First-principles data

GeSe in Pnma was studied in r2SCAN+rVV10, where its net magnetic moment equals 0.00 μB per formula unit.
Within r²SCAN, intermetallic TiCo₈ in I4/mmm is found to have a net magnetic moment of 12.46 μB per formula unit.
Within r²SCAN, intermetallic RhPtCu₂Zn₄ in I4/mmm is found to have a net magnetic moment of 0.00 μB per formula unit.
the cesium iron oxide Cs₃FeO₄ in I4/mmm was studied in PBEsol+SOC (remark: another spin order may be lower), where its net magnetic moment equals 4.99 μB per formula unit.
the lead palladium tin oxide Pb₂PdSn₃O₁₂ in Cmmm was studied in r2SCAN+rVV10, where its net magnetic moment equals 0.00 μB per formula unit.
the actinium rhodium hydride Ac₄RhH₁₂ in Im3̄m was studied in r²SCAN, where its net magnetic moment equals 0.00 μB per formula unit.
Within r²SCAN, intermetallic Ba₂AgGa₇ in P4̄m2 is found to have a net magnetic moment of 0.00 μB per formula unit.
spinel Cr₂MgS₄ was studied in DFT-LDA, where its net magnetic moment equals 6.00 μB per formula unit.
Within r²SCAN, the lithium tungsten nitride Li₉WN₅ in I4̄ is found to have a net magnetic moment of 0.00 μB per formula unit.
intermetallic Ba₆AgIn₃ in P2₁/m was studied in r2SCAN+rVV10, where its net magnetic moment equals 0.00 μB per formula unit.
the strontium palladium arsenide Sr₂Pd₃As₃ in Cmcm was studied in r²SCAN, where its net magnetic moment equals 0.00 μB per formula unit.
the scandium iron germanide ScFeGe in P6̄2m was studied in r²SCAN, where its net magnetic moment equals 0.00 μB per formula unit.
SnBa₂KS₄Cl in I4/mcm was studied in r2SCAN+rVV10, where its net magnetic moment equals 0.00 μB per formula unit.
Within AM05, intermetallic Co₂NiCu in I4/mmm (remark: another spin order may be lower) is found to have a net magnetic moment of 3.80 μB per formula unit.
Within GGA-PBEsol, TbN in Fm-3m (remark: other calculations of this phase find no net moment) is found to have a net magnetic moment of 6.27 μB per formula unit.
Within GGA-PBEsol, the manganese antimonide MnSb in P6₃/mmc is found to have a net magnetic moment of 2.88 μB per formula unit.
EuPd15Se32 in P1 was studied in r2SCAN+rVV10 (remark: the magnetic order is undecided), where its net magnetic moment equals 6.98 μB per formula unit.
the cesium barium chloride CsBaCl₃ in Pnma was studied in r2SCAN+rVV10, where its net magnetic moment equals 0.00 μB per formula unit.
the tantalum cobalt boride TaCoB₂ in Pnma was studied in r²SCAN, where its net magnetic moment equals 0.00 μB per formula unit.
intermetallic Sc₃MoMn₈ in P1 was studied in r²SCAN, where its net magnetic moment equals 0.00 μB per formula unit.
Mg2Ir6B in Fm-3m was studied in r²SCAN, where its net magnetic moment equals 0.00 μB per formula unit.
Within PBEsol+SOC, the copper manganese titanium sulfide Cu₂MnTiS₄ in Fmm2 is found to have a net magnetic moment of 0.00 μB per formula unit.
the barium platinum phosphide BaPt₃P₄ in P6/mmm was studied in r²SCAN, where its net magnetic moment equals 0.00 μB per formula unit.
Within r²SCAN, intermetallic CaCoZnGa₂ in P4/mmm is found to have a net magnetic moment of 1.09 μB per formula unit.
1T-TiTe₂ was studied in PBE+D3, where its net magnetic moment equals 0.00 μB per formula unit.
spinel Cr₂ZnS₄ was studied in PW91, where its net magnetic moment equals 6.00 μB per formula unit.
InGaTeSe in P-6m2 was studied in r2SCAN+rVV10, where its net magnetic moment equals 0.00 μB per formula unit.
K₆Na₂MnW₆O₂₄·12H₂O in R3̄m was studied in r2SCAN+U+rVV10 (remark: the magnetic order is undecided), where its net magnetic moment equals 3.0 μB per formula unit.
Within r2SCAN+rVV10, Ac(CN2)Cl in P21/m is found to have a net magnetic moment of 0.00 μB per formula unit.
Within vdW-DF-cx, intermetallic RhCo₂ in P3̄m1 is found to have a net magnetic moment of 3.78 μB per formula unit.
intermetallic LaPr₃PdCu₃ in Pmm2 was studied in r²SCAN (remark: 4f moments left out), where its net magnetic moment equals 0.00 μB per formula unit.
Within HSE, Na18MnV5Cl36 in P-1 (remark: the magnetic order is undecided) is found to have a net magnetic moment of 14.00 μB per formula unit.